Computed values

| formula | space group | case | theory | remark | result |
|---|---|---|---|---|---|
| KPb2InCl6 | R3 | - | r2SCAN+rVV10 | - | nearest neighbours (Pb–Cl) 2.79 Å; nearest neighbours (In–Cl) 3.06 Å; nearest neighbours (K–Cl) 3.10 Å |
| GaCuI₄ | I-4 | - | r2SCAN and r2SCAN+rVV10 | - | largest Pockels coefficient 6.65 pm/V; largest n3r 72.0 pm/V; largest n3r over the permittivity along the field 12.0 pm/V |
| Mg4Ni2In3 | C2/m | - | r²SCAN | - | interband ε2 (0.5 eV) 86; interband ε2 (0.75 eV) 57; interband ε2 (1 eV) 40; interband ε2 (1.25 eV) 28; interband ε2 (1.5 eV) 22; interband ε2 (2 eV) 20 |
| ScPSe₂S₂ | P-1 | positive charge carriers (holes) | HSE06 with spin–orbit coupling | - | highest power factor over relaxation time (300 K) 16 ×10¹⁰ W/(m K² s); highest power factor over relaxation time (600 K) 34 ×10¹⁰ W/(m K² s); highest power factor over relaxation time (900 K) 46 ×10¹⁰ W/(m K² s) |
| Ga₂Au₃Sr₂ | Cmcm | - | r²SCAN | - | absorption of a small sphere in water (400 to 700 nm) 22 μm²/μm³; absorption of a small sphere in water (700 to 1350 nm) 6.6 μm²/μm³ |
| Cu₂V₃ | I4/mmm | at 9 GPa | PET-MAD-S 1.6 (machine-learned potential) | - | lowest optical phonon at the zone centre (negative if imaginary) 157.3 cm⁻¹ |
| CaAgZnGe2 | I-4m2 | - | r²SCAN | - | unscreened plasma energy of free electrons 4.78 eV; least unscreened plasma energy over polarisations 4.38 eV; lowest plasmon 14.08 eV; sunlight absorbed by an opaque piece 49 %; daylight through a 10 nm film 32 %; width of hyperbolic range 0.17 eV |
| Rb3ScSi2O7 | P63/mmc | - | r²SCAN | - | energy above hull 0.0 meV/atom; cohesive energy 5.59 eV/atom; density 4.02 g/cm³ |
| rocksalt calcium oxide | - | +1% biaxial strain in the (110) plane | PBEsol0 | - | lowest optical phonon at the zone centre (negative if imaginary) 269.3 cm⁻¹ |
| niobium diantimonide | C2/m | - | r2SCAN with spin–orbit coupling | The undoped crystal's own electrons and holes change the coefficient by 10 μV/K or more up to 10²⁰ per cm³ at 300 K, up to 10²¹ at 600 K and up to 10²¹ at 900 K, and the second set's often at heavier doping and lower temperature too. Those values, of which some even have their sign reversed, hang on the overlap, and on giving electrons and holes the same relaxation time. HSE06 gives these bands no gap | undoped Seebeck coefficient with scattering by density of states (300 K) -32 μV/K; undoped Seebeck coefficient with scattering by density of states (600 K) -37 μV/K; undoped Seebeck coefficient with scattering by density of states (900 K) -30 μV/K |
| FeₓLa₁₋ₓPd₃ (x = 0.5) | Pm-3m | configurationally random alloy | r²SCAN | - | mixing energy 53.1 meV/atom; interaction parameter 0.849 eV per shared site; net spin moment 0.54 μB/atom; density 10.47 g/cm³; volume above Vegard's law 0.9 % |
| GeSiTe₃ | P-31m | - | r2SCAN+rVV10 | - | states at the Fermi level per eV per atom of its element (Ge 4s) 0.37; states at the Fermi level per eV per atom of its element (Ge 4p) 0.065; states at the Fermi level per eV per atom of its element (Si 3p) 0.060; states at the Fermi level per eV per atom of its element (Te 5s) 0.008; states at the Fermi level per eV per atom of its element (Te 5p) 0.57 |
| CoMnB | Pmma | - | r²SCAN | - | shear modulus 158 GPa; Young's modulus 388 GPa |
| VCo2Ir | P4/mmm | - | r²SCAN | - | sizes of spin moments (with spin-orbit coupling, V) 0.97 μB; sizes of spin moments (with spin-orbit coupling, Co) 1.39 μB; sizes of spin moments (with spin-orbit coupling, Ir) 0.22 μB; net spin moment (with spin-orbit coupling) 1.70 μB per formula unit |
| Ni5AuAg2 | Fmm2 | - | MACE-MPA-0 (machine-learned potential) | - | formation energy 0.21 eV/atom |
| MnNi₂Si | Fm-3m | - | r²SCAN | - | states at the Fermi level per eV per atom of its element (Ni 3d) 0.54; states at the Fermi level per eV per atom of its element (Mn 3d) 0.33; states at the Fermi level per eV per atom of its element (Si 3p) 0.36 |
| Al₂Zn₁₇ | R-3m | - | r²SCAN | - | resistivity times mean free path along worst axis 15.1 ×10⁻¹⁶ Ω m² |
| LaU2O7 | P21/m | - | r2SCAN+U | - | energy above hull 49 meV/atom; density 8.87 g/cm³ |
| Co₂KS₂ | I4/mmm | - | r²SCAN | - | interband ε2 (0.5 eV) 0.05; interband ε2 (0.75 eV) 0.72; interband ε2 (1 eV) 3.5; interband ε2 (1.25 eV) 7.4; interband ε2 (1.5 eV) 5.1; interband ε2 (2 eV) 3.1 |
| Se₅S | C2 | temperature: 600, bands: hse06, carriers: holes, doping: 19 | perturbation theory (r2SCAN) | - | electronic permittivity, as AMSET was given it 9.3 |
| titanium monotelluride | I4₁md | - | r²SCAN | - | calculated band gap with spin-orbit coupling 0.00 eV |
| BaSiO3 | P212121 | O vacancy, site 4a at 0.24 0.08 0.9 | HSE06 | further charges may be stable | zero phonon line (hole capture at charge -1) 6.17 eV; relaxation energy (hole capture at charge -1) 0.97 eV; mean phonon energy (hole capture at charge -1) 55 meV; classical barrier to nonradiative capture (hole capture at charge -1) 6.95 eV; emission peak if radiative (hole capture at charge -1) 5.20 eV; emission width at 300 K (hole capture at charge -1) 0.61 eV |
| ZnCu₂PtSc₄ | R-3m | - | r²SCAN | - | field gradient Vzz (Cu) 0.50 ×10²¹ V/m²; field gradient's asymmetry (Cu) 0.00; quadrupole coupling size (Cu) 2.66 MHz; highest NQR line (Cu) 1.33 MHz; field gradient Vzz (Zn) -1.35 ×10²¹ V/m²; field gradient's asymmetry (Zn) 0.00 |
| Au₆Cu₅Pd | Cmmm | - | r²SCAN | - | states at the Fermi level 0.29 per eV per atom |
| Ta₅KO₁₃ | Pbcm | - | HSE06 | - | calculated band gap 4.81 eV |
| CdNa | Fd-3m | - | r²SCAN | - | formation energy -0.11 eV/atom |
| Ga₂BaTe₂Se₂ | Cccm | - | HSE06 | - | volume 33.1 Å³/atom |
| Nb₄RbHO₅ | P4/mmm | - | r²SCAN | - | spin polarisation of the current, negative for the minority spin 0.00 %; lowest plasma frequency of any direction 0.88 eV; highest plasma frequency of any direction 3.17 eV; resistivity times mean free path 34.6 10⁻¹⁶ Ω m²; resistivity times mean free path, along the best axis 24.1 10⁻¹⁶ Ω m²; resistivity times mean free path, along the worst axis 260.0 10⁻¹⁶ Ω m² |
| zincblende aluminum arsenide | - | C_{As}–C_{As} complex | HSE06 | - | binding energy (positive if they attract) (C_As(-1) + C_As(-1) → C_As–C_As(-2)) -0.62 eV |
| ZrSbH | P-6m2 | - | r²SCAN | - | electrons per atom (filled shells, H 1s) 1.2; band centre from the Fermi level (filled shells, H 1s) -5.34 eV |
| Ca4Ag2Au5 | P2/m | - | r²SCAN | - | absorption of a small sphere in water (400 to 700 nm) 26 μm²/μm³; absorption of a small sphere in water (700 to 1350 nm) 9.6 μm²/μm³ |
| UCs₂Br₂Cl₄ | I4/mmm | - | r2SCAN+U | - | site moments (U) 1.86 μB |